Simulation summary

- TiSe5 in Cmcm, +2.4% biaxial strain in the (010) plane: r2SCAN+rVV10 average volume per atom 25.3 Å3/atom
- Pd₅Co₃ in #123: MEAM (force field) average volume per atom 13.4 Å3/atom
- Ca5Ir3O12 in P-62m: DFT (r2SCAN) average volume per atom 12.2 Å3/atom
- Ce3Co2Zn2 in C2/m, at 6 GPa: SOGGA average volume per atom 17.3 Å3/atom